Computed values

Crystal; Symmetry; Theory; Unit cell volume (Z = 8) [Å³]; Volume per atom [Å³]
NaLiCuOF2; P-1, triclinic; r²SCAN; 492.5; 10.26